DFT results

Task: estimate the r2SCAN+DMFT at 600 K with a fixed double counting result for hexagonal Ru₇B₃ (P6₃mc).
Answer: magnetic ions' share of the states at the poorer edge of the gap by DMFT, taken as 0 if there is no gap or a wide band sets it 0.00 %

Task: estimate the PBEsol+DMFT at 600 K with a fixed double counting result for cubic Al₁₆Fe₇Ti₆ (Fm-3m).
Answer: magnetic ions' share of the states at the poorer edge of the gap by DMFT, taken as 0 if there is no gap or a wide band sets it 0.00 % and mean lasting moment of the Fe atoms by DMFT 0.59 μB

Q: What does PBEsol+DMFT at 600 K with a fixed double counting give for orthorhombic CoBaN (Cmcm) (double counting: fixed, bands: pbesol, kelvin: 600)?
A: The magnetic ions' share of the states at the poorer edge of the gap by DMFT, taken as 0 if there is no gap or a wide band sets it is 0.00 %.

Task: estimate the r2SCAN+DMFT at 600 K with a fixed double counting result for tetragonal FeMn₂B₂ (I-4m2) (double counting: fixed, kelvin: 600).
Answer: magnetic ions' share of the states at the poorer edge of the gap by DMFT, taken as 0 if there is no gap or a wide band sets it 0.00 %